Formula; Space group; Method; Remark; Result
Tb2O3 (terbium oxide); #12; r²SCAN; 4f moments left out; magnetic moment 0.00 μB per formula unit
Cd3GaSb3 (cadmium gallium antimonide); #4; r2SCAN+rVV10; -; total magnetic moment per formula unit 0.00 μB
Mg6Se5S; #12; r²SCAN; -; magnetic moment per formula unit 0.00 μB
FeNb2Te5S; #8; HSE; another spin order may be lower; magnetic moment per formula unit 2.21 μB
Zr4BN2; #63; r²SCAN; -; net moment per formula unit 0.00 μB
NbCo2Sb (niobium cobalt antimonide); #225; r²SCAN; other calculations of this phase find no net moment; net magnetic moment 3.98 μB per formula unit
BaPt2Bi2 intermetallic; #129; r2SCAN+rVV10; -; total magnetic moment 0.00 μB/formula unit
RbPb3O6 (rubidium lead oxide); #12; r²SCAN; -; net moment 0.00 μB/formula unit
Fe2IrZn; P4/mmm; r²SCAN; other calculations of this phase find no net moment; magnetic moment 6.43 μB/formula unit
CoIrO4 (cobalt iridium oxide); #65; r²SCAN; -; total magnetic moment 0.00 μB per formula unit
Ba4O3 (barium oxide); #166; r2SCAN+rVV10; -; M_tot per f.u. 0.00 μB
AgHg2GaTe4; I-42m; HSE06+D3; -; magnetic moment per formula unit 0.00 μB